Computed values

compound, space group, case, theory, result
AlIr3Ti2, Cmmm, -, r2SCAN meta-GGA, mean Bader basin volume V_Bader of Ti 8.7 Å3; mean Bader basin volume V_Bader of Ir 21.6 Å3; mean Bader basin volume V_Bader of Al 4.9 Å3
C3H4BN2Cl3, P-1, "F on Cl's site, site 2i at 0.29 0.65 0.2, in equilibrium with the phases into which the crystal would decompose", r²SCAN+rVV10 with HSE06 band edges, charge-state 0 formation energy (E_F at the VB maximum) 0.17 eV
BiSr2NaO, P4/mmm, -, r²SCAN+rVV10, energy separation between the two highest valence bands 0.22 eV
alpha-Zn3P2, P4_2/nmc, -, r2SCAN meta-GGA, elastic constant C11 138 GPa; elastic constant C12 31.6 GPa; elastic constant C13 52.9 GPa; elastic constant C33 112 GPa; elastic constant C44 44.3 GPa; elastic constant C66 30.0 GPa
Bi4CaS7, Cm, -, r²SCAN+rVV10, density of states effective mass for electrons 0.79 m_0; effective conduction band density of states (300 K) 1.8e+19 cm^-3; E_CB2 − E_CB1 0.37 eV; effective mass of a hole (m*_h) 0.61 m_0; hole DOS effective mass 0.55 m_0; valence-band effective DOS at 300 K 1e+19 cm^-3
B2PSb, P3m1, -, PET-MAD-S 1.6 (machine-learned potential), volume per atom 14.8 Å3/atom
SnZnCu2SeS3, P1, hole carriers, HSE06 + SOC, peak relaxation-time-normalized power factor at 300 K 15 ×10¹⁰ W/(m K² s); peak relaxation-time-normalized power factor at 600 K 45 ×10¹⁰ W/(m K² s); peak relaxation-time-normalized power factor at 900 K 75 ×10¹⁰ W/(m K² s)
Sr2GeSe2S2(010) surface, Ama2, "outermost layer a half layer of Sr, subsurface S, from the bulk band edges", r²SCAN+rVV10, E_vac − E_CBM 1.99 eV